Computed values

MS-PBEl run on trigonal Hf4Al2CB [P-3m1] finished: calculated band gap Eg = 0.00 eV
r²SCAN run on orthorhombic TaW [Cmme] finished: absorptive part of the interband relative permittivity at 3 eV = 18, absorptive part of the interband relative permittivity at 5 eV = 17
r2SCAN+D3(BJ)-ATM run on α-AuO2F6, P = 4 GPa finished: total magnetic moment per atom = 0.11 μB per atom
r2SCAN+rVV10 run on monoclinic RbLiSrCl4 [P21/m] finished: distance to the convex hull = 38 meV/atom, cohesive energy of the solid = 3.87 eV per atom, D_calc = 2.82 g/cc
r²SCAN run on tetragonal Fe4CoRh3 [P4/mmm] finished: average volume of iron atoms by Bader partitioning = 10.5 Å³, average volume of cobalt atoms by Bader partitioning = 12.2 Å³, average volume of rhodium atoms by Bader partitioning = 16.4 Å³
r²SCAN run on orthorhombic Sc3SnN [Cmmm] finished: free-carrier plasma frequency = 2.65 eV, root mean square (RMS) electron velocity on the Fermi surface = 3.14 ×10⁵ m/s, ρ·λ = 23.0 ×10⁻¹⁶ Ω m², lowest plasma frequency ωp = 2.25 eV, maximum plasma energy ħω_p = 2.92 eV, resistivity scaling figure of merit ρλ for the best axis = 19.1 ×10⁻¹⁶ Ω m²
HSE06 with r2SCAN's spin-orbit shift run on PtSeTe/WSeS vdW heterojunction finished: calculated energy gap of WSeS = 1.90 eV, calculated energy gap of PtSeTe = 1.13 eV
r2SCAN+rVV10 run on I4/mmm Pr2O2Te(101) on P42/mnm SnO2(110) finished: W_sep = 1.03 J/m², shortest film–substrate distance = 2.39 Å, dipole potential step across the interface = -2.43 eV
AK13 run on beta-SiC, (110) in-plane biaxial strain of +1.5%, no out-of-plane cell relaxation finished: calculated minimum direct band gap = 5.056 eV [experiment: unstrained SiC (3C, F-43m): smallest direct gap 5.8 eV (X5v-X1c critical point transition, assigned with band calculation, reflectivity)]
r2SCAN+D3(BJ) run on triclinic Te2O3F2 [P-1], +3.6% uniaxial deformation along [100], cell otherwise fixed finished: mean nearest-neighbor separation = 1.916 Å, minimum distance from Te to its nearest neighbors = 1.885 Å, longest center-to-vertex distance in the Te coordination polyhedron = 2.525 Å
r2SCAN+rVV10 run on tetragonal HfZrBi4 [I422] finished: absorptive part of the interband relative permittivity at 0.5 eV = 41, absorptive part of the interband relative permittivity at 0.75 eV = 40, absorptive part of the interband relative permittivity at 1 eV = 33, absorptive part of the interband relative permittivity at 1.25 eV = 35, absorptive part of the interband relative permittivity at 1.5 eV = 29, absorptive part of the interband relative permittivity at 2 eV = 31
r2SCAN with HSE06 band edges run on cubic Hf3GeO8 [P-43m], substitutional Al on the Hf site (Al_Hf) finished: 300 K emission peak width (FWHM) for capture of a CBM electron by the 0 charge state = 0.76 eV
r2SCAN with HSE06 band edges run on Bi3Zr/a-HfO2 interface (remark: a learned potential made the glass; doubtful) finished: hole injection barrier = 4.043 eV
r²SCAN run on monoclinic Ca2AmNbO6 [Pc] finished: electron effective mass in a direction tilted 2 degrees from the perpendicular to the ab plane = 4.8 m₀, effective electron mass in the b direction = 7.8 m₀, conduction-band effective mass at 2° from the a axis = 20 m₀
r²SCAN run on monoclinic La2Sn2O7 [P21/c] finished: r2SCAN high-frequency relative permittivity = 3.66
r2SCAN shifted to the HSE06 gap run on orthorhombic Bi24O33(AsO4)2 [P222] finished: long-wavelength refractive index = 2.30, clamped-ion dielectric permittivity ε(∞) = 5.30, refractive index at 589 nm = 2.40, Δn (long-wavelength limit) = 0.035, Δn(589 nm) = 0.046, Abbe number Vd = 18
r²SCAN run on tetragonal MnFe2 [I4/mmm] finished: reflectance at 450 nm = 58 %, reflectance at 550 nm = 63 %, reflectance at 633 nm = 66 %, reflectance at 650 nm = 66 %
r²SCAN run on orthorhombic Hf2Co7 [Fmmm] finished: mean atomic volume = 12.8 Å³ per atom
r2SCAN+rVV10 run on trigonal LiCdZnTe3 [P-3m1], (0001)-oriented surface finished: work function = 6.26 eV
HSE06 run on tetragonal Mn4OF6 [P42/nmc] finished: heat of formation = -2.71 eV per atom
PBEsol run on VRh2Ga [I4/mmm], Ag substituting for Rh, 1 in 16 finished: DOS within ~0.4 eV of EF = 0.847 states/eV per atom, spin polarization ratio near the Fermi energy = 24.26 %, maximum site-projected spin moment = 0.359 μB
HSE06 run on rhombohedral HgIn4Sb4S [R3m], [1-100] axis strained uniaxially by +2% finished: calculated minimum direct band gap = 0.152 eV, E_strained − E_unstrained = 1.721 meV/atom, longitudinal stress in uniaxial tension (+) or compression (−) = 0.848 GPa
r2SCAN+rVV10 run on amorphous 74.2SiO2-25.8Al2O3 (mol%) (remark: a learned potential made the glass) finished: average BEC of Al = 2.65 e, average BEC of O = -1.64 e, average BEC of Si = 3.14 e
r2SCAN+SOC run on Cu3PO4 [P-3m1] (remark: The undoped crystal's own electrons and holes change the coefficient by 10 μV/K or more up to 10¹⁹ per cm³ at 600 K and up to 10²⁰ at 900 K, and the second set's often at heavier doping and lower temperature too. Those values, of which some even have their sign reversed, hang on the gap, and on giving electrons and holes the same relaxation time. r2SCAN usually makes a gap too narrow. HSE06 gives these bands a gap of 1.96 eV) finished: intrinsic conductivity per unit relaxation time (σ/τ) at T = 600 K = 0.019 ×10¹⁸ per Ω m s, intrinsic conductivity per unit relaxation time (σ/τ) at T = 900 K = 0.32 ×10¹⁸ per Ω m s